| Crystal | Space group | Method | Magnetic moment per atom [μB per atom] |
|---|---|---|---|
| orthorhombic MnP<sub>3</sub>O<sub>9</sub> | No. 56 | r2SCAN+U | 0.00 |
| tetragonal RhTiHf<sub>2</sub> | No. 123 | r²SCAN | 0.00 |
| monoclinic Cu<sub>4</sub>PbSrO<sub>4</sub> | No. 14 | r2SCANh | 0.00 |
| orthorhombic AuLi<sub>3</sub>S<sub>2</sub> | No. 72 | r2SCAN+rVV10 | 0.00 |
| CaMnTeO6 | P312 | r2SCAN+U | 0.00 |
| orthorhombic ordered Hf<sub>1.5</sub>Ti<sub>1.5</sub>In | No. 47 | r²SCAN | 0.09 |
| cubic PaNiF<sub>6</sub> | No. 225 | r2SCAN+U | 0.38 |
| orthorhombic PuBa<sub>2</sub>O<sub>3</sub> | No. 36 | r²SCAN | 0.00 |